Simulation summary

- InS (indium(II) sulfide) (Pbca, no. 61), temperature: 600, bands: hse06, carriers: holes, doping: 19: phonons at Γ and the response to a field (r2SCAN) total (electronic + ionic) dielectric constant passed to AMSET 12.8, effective polar phonon energy 31 meV
- SrAl2SiO3N2 (P212121): phonons at Γ and the response to a field (r2SCAN) total (electronic + ionic) dielectric constant passed to AMSET 10.6, effective polar phonon energy 46 meV
- half-Heusler BiNiLu (F$\bar{4}$3m, no. 216), temperature: 300, bands: hse06, carriers: holes, doping: 19: phonons at Γ and the response to a field (r2SCAN) total (electronic + ionic) dielectric constant passed to AMSET 24.2, effective polar phonon energy 22 meV
- Cu3TiTe3I (R3m), temperature: 300, bands: hse06, carriers: electrons, doping: 19: phonons at Γ and the response to a field (r2SCAN+rVV10) total (electronic + ionic) dielectric constant passed to AMSET 8.9, effective polar phonon energy 19 meV
- chalcopyrite silver aluminum ditelluride, temperature: 600, bands: hse06, carriers: electrons, doping: 19: phonons at Γ and the response to a field (r2SCAN+rVV10) total (electronic + ionic) dielectric constant passed to AMSET 9.4, effective polar phonon energy 29 meV
- orthorhombic magnesium germanium nitride: phonons at Γ and the response to a field (r2SCAN+rVV10) total (electronic + ionic) dielectric constant passed to AMSET 8.6, effective polar phonon energy 92 meV
- AgTe$_7$ (C2, no. 5), temperature: 600, bands: hse06, carriers: electrons, doping: 19: phonons at Γ and the response to a field (r2SCAN+rVV10) total (electronic + ionic) dielectric constant passed to AMSET 37.3, effective polar phonon energy 11 meV